DFT results

Crystal & Space group & System & Theory & Result \\
\hline
K2LaYO4 & P2/m & under +1.12% shear between [010] and [001] & r2SCAN & lowest q = 0 optical phonon frequency ν_opt (minus sign if imaginary) 86.77 cm⁻¹; average high-frequency dielectric constant 3.415; static refractive index n(0) averaged over directions 1.848 \\
PtGeTe & Pbca & - & r2SCAN & calculated minimum direct energy gap 0.39 eV; calculated E_gap with SO coupling 0.13 eV \\
Hf3Ni4 & I4/mmm & - & AM05 & DOS near E_F (about ±0.2 eV) 0.937 states/eV per atom \\
AgInHfS3 & Cmcm & - & HSE06 & calculated electronic band gap 1.3 eV \\
Mg2Ge2As3P & C2 & - & r²SCAN shifted to the HSE06 gap & calculated absorption onset relative to the band gap 0.20 eV; energy at which direct absorption first reaches 10 per micrometre 2.44 eV; direct-transition absorption coefficient α(589 nm) 2.4 per μm; theoretical maximum power conversion efficiency of a 0.5 μm thick solar cell from direct absorption 22.5 % \\
Fe6AlGe(112) surface & P4/mmm & - & r2SCAN & specific surface energy 2.0 J m⁻² \\
Pd5AgSb & P4/mmm & - & r2SCAN & CIELAB lightness L* 80; CIELAB red-green coordinate a* 2; CIE 1976 b* coordinate 1; chroma in the CIE L*a*b* colour space 2 \\
C24H16Cl4Cu2FeN8 & P-1 & - & r²SCAN+rVV10 & modulus of rigidity 7.3 GPa; modulus of elasticity in tension 19.4 GPa; Poisson ratio (ν) 0.33; density 1.98 g/cm^3; bulk modulus (K) 16.9 GPa; A^U 2.8 \\